Simulation summary

| formula | space group | case | functional | calculated band gap [eV] |
|---|---|---|---|---|
| Cr8Co | I4/mmm | +3% biaxial strain in the (001) plane | PBEsol+DMFT | 0.00 |
| Cs$_{2}$SbBr$_{6}$Cl | Fm$\bar{3}$m | - | r2SCAN+rVV10 | 0.46 |